First-principles data

| formula | space group | theory | net moment per formula unit [μB] |
|---|---|---|---|
| Ni₄CoY | F-43m | r2SCAN meta-GGA | 3.40 |